Simulation summary

formula & space group & functional & ΔE_mix vs. F-43m ZnTe and F-43m BeTe [meV/atom] \\
\hline
Be3ZnTe4 & P-43m & OFR2 & 14.48 \\